First-principles data

Fe9O10 in P-1; G₀W₀@HSE06; minimum direct quasiparticle gap within a single spin channel (G_0W_0, HSE06 starting point) 1.67 eV; splitting between majority- and minority-spin conduction band edges in HSE06-based G0W0 0.91 eV; HSE06+G0W0 band gap 1.62 eV; valence band edge spin splitting (HSE06+G0W0) 0.13 eV